With r²SCAN, we obtain for cubic Cu6SiO8 [F-43m, cubic] a volume of the unit cell of 857.3 Å³ and a number of atoms in the cell of 60.
With optB86b-vdW, we obtain for tetragonal Pd5Ag2Te [I4mm, tetragonal] a unit cell volume of 263.5 Å³ and a number of atoms in the cell of 16.